Computed values

K3GaO3 (C2/m) / DFT (r2SCAN) / Froehlich coupling parameter of the electron polaron: 3.00 / electron polaron binding energy Ep: 129 meV / electron polaron effective mass: 0.82 m_e / average energy of the polar longitudinal-optic modes: 41 meV
gallium aluminum vanadium oxide Ga₂AlVO₆ (C2/c) / r²SCAN + spin-orbit coupling / m_orb(V) for M ∥ b: -0.036 μ_B
Ge₃₃.₃₃O₆₆.₆₇ glass, La_Ge, averaged over sites, EF = E_VBM, chemical potentials from dhcp La and bulk Ge / DFT (r2SCAN) (remark: the same calculation in HSE06 failed its lab check; a learned potential made the glass) / E_form for charge state 0: -2.71 eV / E_form for charge state -1: -1.17 eV
La₄S₂TeSeH₄ (C2/m), (001) plane strained biaxially by +1.6% / DFT (PBEsol) / static εr: 16
SrB₅O₇F₃ (Cmc2₁) / DFT (r2SCAN) / Froehlich coupling parameter of the electron polaron: 2.59 / electron polaron binding energy Ep: 206 meV / electron polaron effective mass: 1.0 m_e / hole–LO-phonon Fröhlich coupling αh: 7.09 / average energy of the polar longitudinal-optic modes: 76 meV
yttrium aluminum oxide Y₃AlO₆ (R3̄), neutral V_O (next to 1 Al), 40-atom cell, μi = μi(pure element) / DFT (PBEsol) / energy of formation: 6.8 eV
strontium telluride SrTe₂ (C2/c) / r²SCAN+rVV10 / E_hull: 69 meV/atom / E_coh: 3.61 eV/atom / mass density: 5.25 g cm⁻³ / ΔHf (incl. SOC): -1.284 eV/atom
copper zinc oxide Cu₂ZnO₄ (I4₁/amd) / DFT (r2SCAN) / phonon free energy Fph(50 K): 69 meV/atom / phonon free energy Fph(100 K): 68 meV/atom / phonon free energy Fph(200 K): 59 meV/atom / phonon free energy Fph(298 K): 43 meV/atom / phonon free energy Fph(600 K): -42 meV/atom / phonon free energy Fph(1000 K): -209 meV/atom
calcium plutonium telluride Ca₂PuTe₃ (Immm) / r²SCAN+rVV10 / Ca 3d contribution to N(EF) in states per eV per Ca atom: 0.11 / Pu 6d contribution to N(EF) in states per eV per Pu atom: 0.28 / Pu 5f contribution to N(EF) in states per eV per Pu atom: 1.19 / Te 5s contribution to N(EF) in states per eV per Te atom: 0.001 / Te 5p contribution to N(EF) in states per eV per Te atom: 0.030
Pt2Ni3Pb4 (P3m1) / MACE-MPA-0 (machine-learned potential) / incompressibility: 94 GPa
58.7In₂O₃–41.3MgO glass (mol%) / r²SCAN+rVV10 (remark: a learned potential made the glass) / ρ: 6.15 g cm⁻³
Cs₂PoCl₆ (Fm3̄m) / r²SCAN+rVV10 / mean Bader charge on cesium atoms: 0.88 e / mean Bader charge on polonium atoms: 1.99 e / mean Bader charge on chlorine atoms: -0.63 e